DFT results

1. MnPdHg8 (Pm): r2SCAN cell volume V (Z = 2) 474.8 Å³
2. Rb2ThSi3O9 (P63/m): r2SCAN cell volume (Z = 2) 492.9 Å³, volume per atom 16.43 Å³
3. BiAuO3 (bismuth gold oxide) (P-1): r²SCAN+D4 unit-cell volume 151.1 Å³, number of formula units Z 2
4. Zr3Al2N (P4132): r2SCAN conventional cell volume 402.7 Å³, number of formula units Z 4, volume per atom 16.78 Å³
5. CsCl-type CdTm (Pm-3m): PBE0 unit cell volume 50.06 Å³, number of atoms in the cell 2
6. Ca2NdNbO6 (calcium neodymium niobium oxide) (R3): r2SCAN conventional cell volume (hexagonal axes) 417.0 Å³, number of formula units Z 3
7. ordered In0.5Ga0.25Al0.25As0.75P0.25 (Cm): vdW-DF unit cell volume 437.7 Å³, number of atoms in the cell 16
8. Rh3Co2Ni (R32): PBEsol conventional cell volume (hexagonal axes) 220.8 Å³, number of atoms in the cell 18
9. GaAlP2 (Pmn21): PBEsol unit cell volume 162.4 Å³, number of formula units Z 2
10. CaCd2Zn2Te5 (calcium cadmium zinc telluride) (R3m): r²SCAN+rVV10 unit-cell volume (hexagonal axes, Z = 3) 1003 Å³
11. Y6Ni2N (P21/c): r2SCAN volume of the conventional unit cell 415.6 Å³, number of formula units Z 2
12. HfNbS4 (hafnium niobium sulfide) (P2/m): PBE+D3(BJ) volume of the unit cell 118.1 Å³, number of atoms in the cell 6
13. Zr2IrAl3 intermetallic (P63/mmc): r2SCAN cell volume 204.4 Å³, number of formula units Z 2
14. AgCuSiTe3 (P21/m): r²SCAN+rVV10 volume of the unit cell (Z = 2) 285.1 Å³
15. Al2Co3RhNi2 intermetallic (Fmmm): N12 unit-cell volume (Z = 4) 368.4 Å³, volume per atom 11.51 Å³
16. SrPd2Zn2 intermetallic (I4/mmm): PBEsol unit cell volume 194.3 Å³, number of formula units Z 2